DFT results

* Na4MgTeO6 (C2), Mg vacancy (V_Mg): r2SCAN with HSE06 band edges zero-phonon line for electron capture in charge state -1 1.97 eV, lattice reorganization energy λ (e⁻ capture, initial q = -1) 1.31 eV, mean energy of the phonons coupled to electron capture by a center of charge -1 57 meV, Huang–Rhys factor S (lower bound, electron capture, q = -1) 22.9, classical nonradiative multiphonon (NMP) barrier for electron capture in charge state -1 0.08 eV
* AuPuBr6 (C2/m): r2SCAN+rVV10 ΔE to next VB (same spin) 0.41 eV